crystal & space group & method & result \\
\hline
LiSbSe2 & Pmmn & PBE & unit cell volume (Z = 2) 190.1 Å³ \\
PbSn4MgSe6 & P2/m & PBEsol & unit cell volume (Z = 1) 310.5 Å³; volume per atom 25.88 Å³ \\
Nb$_{3}$MoAl$_{4}$ & Fmm2 & PBEsol & unit cell volume (Z = 4) 527.0 Å³; volume per atom 16.47 Å³ \\
eta-Fe$_{5}$Si$_{3}$ & - & r²SCAN & unit cell volume (Z = 2) 182.7 Å³ \\
orthorhombic BaTiO$_{3}$ & - & PBE & unit cell volume 135.5 Å³; number of atoms in the cell 10 \\
wurtzite GaN & P6$_{3}$mc & PET-OMAD-S (machine-learned potential) & unit cell volume 45.53 Å³; number of atoms in the cell 4; volume per atom 11.38 Å³ \\
FrAgSnCl$_{2}$F$_{4}$ & C2 & PET-MAD-S 1.6 (machine-learned potential) & unit cell volume (Z = 2) 455.6 Å³ \\
LaZn & R-3m & r²SCAN & unit cell volume (hexagonal axes, 6 atoms) 158.2 Å³ \\
Pd$_{2}$GeO$_{6}$ & C2/m & rVV10 & unit cell volume (18 atoms) 210.8 Å³ \\
cubic Laves phase HfV$_{2}$ & - & MACE-MPA-0 (a learned potential that was trained on PBE), at its own relaxed structure and not DFT's & unit cell volume 387.6 Å³; number of formula units Z 8 \\
Pt$_{3}$AlO$_{2}$ & R-3m & r²SCAN & unit cell volume (hexagonal axes) 437.4 Å³; number of atoms in the cell 36 \\
Y$_{3}$Sb$_{2}$Se & Immm & SG4 & unit cell volume 320.8 Å³; number of atoms in the cell 12 \\
LuIn$_{2}$GaO$_{6}$ & R3 & vdW-DF & unit cell volume (hexagonal axes) 396.0 Å³; number of formula units Z 3 \\
Ta3Ni7 & P-1 & r²SCAN+rVV10 & unit cell volume (Z = 2) 246.6 Å³; volume per atom 12.33 Å³ \\
CuAl$_{4}$ & R-3m & MACE-MPA-0 (machine-learned potential) & unit cell volume (hexagonal axes) 231.2 Å³; number of formula units Z 3 \\
SiGe & Amm2 & PBEsol & unit cell volume 340.6 Å³; number of formula units Z 8 \\
MgCd$_{2}$Zn$_{3}$O$_{6}$ & Pmmm & PBEsol & unit cell volume 131.3 Å³; number of atoms in the cell 12; volume per atom 10.94 Å³ \\
CsCl-type LuPd & - & r²SCAN & unit cell volume (2 atoms) 40.12 Å³ \\
wurtzite CdS & - & CHGNet 0.3.0 (machine-learned potential) & unit cell volume (Z = 2) 104.9 Å³ \\
LuSbO$_{2}$ & C2/m & HSE06 & unit cell volume 134.3 Å³; number of atoms in the cell 8; volume per atom 16.78 Å³ \\
Hf$_{4}$Cu$_{3}$Bi & I4/mmm & r²SCAN & unit cell volume (32 atoms) 637.4 Å³; volume per atom 19.92 Å³ \\
TiNb$_{3}$O$_{6}$ & R-3 & r²SCAN+U & unit cell volume (hexagonal axes, 60 atoms) 786.0 Å³; volume per atom 13.10 Å³ \\
CaThI$_{6}$ & C2/m & rVV10 & unit cell volume (Z = 2) 703.2 Å³ \\
CaZnGe & P4/nmm & PBEsol & unit cell volume (Z = 2) 122.6 Å³ \\
Ti$_{3}$VO$_{8}$ & Cm & PBEsol & unit cell volume (Z = 2) 279.2 Å³ \\
Ca$_{2}$Sn$_{2}$TeSeO$_{12}$ & C2 & PBEsol & unit cell volume (Z = 2) 470.7 Å³ \\
KCuCl2 & I-42d & r²SCAN & unit cell volume 383.5 Å³; number of formula units Z 4 \\
CaRe$_{2}$O$_{8}$ & C2/m & PET-OMAD-S+D3(BJ) (machine-learned potential) & unit cell volume (Z = 2) 334.6 Å³; volume per atom 15.21 Å³ \\
SrMgAg$_{2}$AlIn & C2/m & PBEsol & unit cell volume 551.7 Å³; number of formula units Z 4 \\
YScPd$_{2}$Ga$_{2}$ & P-3m1 & r²SCAN & unit cell volume 111.9 Å³; number of formula units Z 1 \\
KHf$_{8}$B$_{18}$ & P6/mmm & r²SCAN & unit cell volume 279.4 Å³; number of atoms in the cell 27 \\
MgAgCu & Imma & PET-MAD-S 1.6 (machine-learned potential) & unit cell volume 198.6 Å³; number of formula units Z 4 \\